Computed values

| formula | space group | case | theory | result |
|---|---|---|---|---|
| Pd3Si | Pm-3m | on the lattice of Ni3Si | HISS | lowest optical phonon at the zone centre (negative if imaginary) 240.0 cm⁻¹ |
| MnNi5 | Cmmm | - | MEAM (force field) | lowest optical phonon at the zone centre (negative if imaginary) 181.2 cm⁻¹ |
| AuPS$_{2}$ | Cm, no. 8 | +1.6% uniaxial strain along [001] | rVV10 | lowest optical phonon at the zone centre (negative if imaginary) 83.88 cm⁻¹ |
| ZnCdSSe | Cm, no. 8 | at 0.5 GPa | PBEsol | lowest optical phonon at the zone centre (negative if imaginary) 39.33 cm⁻¹ |
| SnNi$_{3}$Ge$_{2}$ | P6/mmm, no. 191 | - | PBEsol | lowest optical phonon at the zone centre (negative if imaginary) 62.02 cm⁻¹ |
| In$_{7}$P$_{6}$As | R3m, no. 160 | - | PBEsol | lowest optical phonon at the zone centre (negative if imaginary) 28.41 cm⁻¹; mean lattice thermal conductivity at 300 K 29.49 W/(m K); lattice thermal conductivity across the c axis at 300 K 31.23 W/(m K); lattice thermal conductivity along the c axis at 300 K 26.00 W/(m K); mean lattice thermal conductivity at 300 K with a single isotope of each element 29.63 W/(m K) |
| Ti$_{3}$TaNb$_{2}$W$_{3}$Al$_{3}$ | Imm2, no. 44 | +2% biaxial strain in the (001) plane | PET-OMat-S+D3(BJ) (machine-learned potential) | lowest optical phonon at the zone centre (negative if imaginary) 57.94 cm⁻¹ |
| NaLuS$_{2}$ | R$\bar{3}$m, no. 166 | - | r2SCAN | lowest optical phonon at the zone centre (negative if imaginary) 122.6 cm⁻¹; mean electronic relative permittivity 4.834; long-wavelength refractive index (mean over directions) 2.199; birefringence (extraordinary less ordinary index) -0.281 |
| ordered SrMg$_{0.5}$Zn$_{0.5}$ | P4/mmm, no. 123 | +1.12% shear strain between [100] and [001] | PBEsol+SOC | lowest optical phonon at the zone centre (negative if imaginary) 79.34 cm⁻¹ |
| ε1-Cu3Ge | Pmmn | -0.5% uniaxial strain along [001] | MACE-MPA-0 (machine-learned potential) | lowest optical phonon at the zone centre (negative if imaginary) 84.65 cm⁻¹ |
| In3AlP3Sb | R3m | - | GFN1-xTB (tight binding) | lowest optical phonon at the zone centre (negative if imaginary) -63.69 cm⁻¹ |
| KAlSeTe | I2$_{1}$2$_{1}$2$_{1}$, no. 24 | +3.6% uniaxial strain along [010], other dimensions held | PBEsol | lowest optical phonon at the zone centre (negative if imaginary) 38.54 cm⁻¹; mean electronic relative permittivity 5.217; long-wavelength refractive index (mean over directions) 2.284 |